{"formula": "CsInSe₂", "sg": "C2/c", "xc": "HSE06", "calculated minimum direct band gap [eV]": 2.71, "calculated E_gap with SO coupling [eV]": 2.57, "calculated direct gap Eg,dir with spin-orbit coupling included [eV]": 2.57, "experimental value": "CsInSe2 (phase not stated): band gap 2.81 eV"}
{"formula": "TiW₂Si₆", "sg": "C222", "case": "(100) slab", "xc": "r2SCAN", "surface energy per unit area [J/m2]": 2.06}
{"formula": "gold monofluoride", "sg": "I4₁/amd", "xc": "r2SCAN shifted to the HSE06 gap", "calculated absorption threshold measured from the band-gap energy [eV]": 0.46, "direct absorption onset at α = 10 μm⁻¹ [eV]": 3.22, "absorption coefficient at 589 nm from direct transitions [per μm]": 1.1, "theoretical maximum power conversion efficiency of a 0.5 μm thick solar cell from direct absorption [%]": 17.8}
{"formula": "P63/mmc AlTi4N3(0001) on Fm-3m TiC(100)", "xc": "r2SCAN+rVV10", "ideal work of separation (W_sep) [J/m2]": 4.27, "d_min (film–substrate) [Å]": 2.19, "contact potential difference Φ(AlTi₄N₃) − Φ(TiC) [eV]": 0.325}
{"formula": "La₅In₂Bi₂", "sg": "Cmce", "xc": "r2SCAN+rVV10", "La 5d contribution to N(EF) in states per eV per La atom": 1.03, "La 4f contribution to N(EF) in states per eV per La atom": 0.063, "In 5s contribution to N(EF) in states per eV per In atom": 0.011, "In 5p contribution to N(EF) in states per eV per In atom": 0.25, "Bi 6s contribution to N(EF) in states per eV per Bi atom": 0.007, "Bi 6p contribution to N(EF) in states per eV per Bi atom": 0.047}
{"formula": "Ni2GeSi", "sg": "Pmc21", "xc": "PBEsol", "volume per atom [Å³/atom]": 12.5}
{"formula": "SrBi2O6", "sg": "P63/mcm", "case": "at 300 K", "xc": "r2SCAN", "lattice thermal conductivity along the a axis [W m⁻¹ K⁻¹]": 7.0, "lattice thermal conductivity κl in the b direction [W m⁻¹ K⁻¹]": 7.0, "lattice thermal conductivity along the c axis [W m⁻¹ K⁻¹]": 3.3}
{"formula": "film of orthorhombic inverse perovskite Sr₃SiO(100) on orthorhombic Sr₃GeO(100)", "xc": "r2SCAN+rVV10", "ideal work of separation (W_sep) [J/m2]": 1.53, "d_min (film–substrate) [Å]": 2.54, "interfacial dipole energy [eV]": -0.0893}
{"formula": "TiAlO₃", "sg": "Pnma", "xc": "SCAN", "remark": "doubtful: it includes the strain energy of another functional's geometry", "formation energy per atom [eV atom⁻¹]": -3.22}
{"formula": "Ti3B27O9N25", "sg": "P1", "xc": "HSE06", "calculated minimum direct band gap [eV]": 2.12}
{"formula": "NiPt", "sg": "P2/m", "xc": "r2SCAN", "calculated E_gap with SO coupling [eV]": 0.00, "experimental value": "Pt0.5Ni0.5 (alloy, disordered fcc, Fm-3m): band gap 0 eV (a metal, no gap)"}
{"formula": "rubidium magnesium trichloride", "sg": "P6₃/mmc", "case": "(10-11) slab, terminated by RbCl₂ (out of RbCl₃), with RbCl beneath, from the bulk band edges", "xc": "HSE06", "surface electron affinity χ [eV]": 1.01}
{"formula": "Zr₂TiNi₂", "sg": "P4/mbm", "xc": "r2SCAN", "electric field gradient Vzz at Zr [×10²¹ V/m²]": 1.68, "EFG asymmetry parameter η at the Zr site": 0.35, "modulus of the zirconium nuclear quadrupole coupling e²Qq/h [MHz]": 7.16, "Zr NQR frequency ν_NQR (highest line) [MHz]": 2.10, "electric field gradient Vzz at Ti [×10²¹ V/m²]": 1.56, "EFG asymmetry parameter η at the Ti site": 0.03}
{"formula": "ZnPdSeO₆", "sg": "P-31c", "xc": "r2SCAN+rVV10", "modulus of elasticity in shear [GPa]": 74.8, "Young's modulus (Y) [GPa]": 195}
{"formula": "CdZn3Se4", "sg": "Amm2", "xc": "r2SCAN", "Kurtz–Perry effective second-harmonic generation coefficient dKP [pm/V]": 20.1, "largest nonlinear optical coefficient d with fundamental and second harmonic polarised in the same direction [pm/V]": 29.1, "Miller's ratio [pm/V]": 0.123}
{"formula": "Tl₂TeI₆", "sg": "P2₁/c", "xc": "r2SCAN+rVV10", "rms vibrational amplitude of Tl in the a direction at 298 K [Å]": 0.246, "√⟨u_b²⟩ of Tl at 298 K [Å]": 0.216, "298 K rms displacement ⟨u_c²⟩^(1/2) of thallium atoms [Å]": 0.233, "rms vibrational amplitude of Te in the a direction at 298 K [Å]": 0.161, "√⟨u_b²⟩ of Te at 298 K [Å]": 0.158, "298 K rms displacement ⟨u_c²⟩^(1/2) of tellurium atoms [Å]": 0.152}